At the r2SCAN level, Ca3Ta2O8 (I41/a) shows a B0 of 130 GPa.

According to r2SCAN, Ag2TeO3 (P21/c) has a B0 of 37 GPa.

At the PET-OMAD-S (machine-learned potential) level, Cs2Cd2PBi (P4mm) shows a B0 of 19 GPa.

At the r2SCAN level, BiAsO4 (I41/amd) shows a B0 of 122 GPa.